First-principles data

orthorhombic ZrMnIr (No. 74)
functional: DFT (PBEsol)
cell volume V: 185.4 Å³
number of formula units Z: 4

GaAlSb2 (P3m1)
functional: PET-OMat-S (machine-learned potential)
cell volume V: 482.3 Å³
number of formula units Z: 4

tetragonal ZrTiGe (No. 129)
functional: r2SCAN+D3(BJ)
unit cell volume (6 atoms): 107.0 Å³
volume per atom: 17.83 Å³

monoclinic Ti5Cd (No. 10)
functional: HSE06 hybrid DFT
volume of the unit cell (6 atoms): 105.7 Å³